Computed values

At the r2SCAN, of the electrons alone, at long wavelengths level, orthorhombic Li2CdSnS4 (#31) shows a birefringence Δn of 0.089 and an index of refraction of 2.149. At the r2SCAN+rVV10 with HSE06 band edges level, NbN(100) (Fm-3m) on a MoS2(0001) (P63/mmc) substrate (remark: this method failed a lab check: a barrier's change between two metals on one substrate) shows an n-type Schottky barrier height of 0.345 eV and a p-type Schottky barrier height of 1.10 eV. According to r2SCAN with hybrid band edges, amorphous La2Si2O7 on GaN (remark: a learned potential made the glass) has a valence-band offset ΔE_v (hole barrier) of 0.967 eV. According to r2SCAN, monoclinic Zn(H2PO2)2·H2O (#14) has a m_h* (22° from a*) of 1.8 m0, a m_h* (∥ b) of 2.3 m0 and a hole mass along an axis tilted 8° from [10−1] of 21 m0.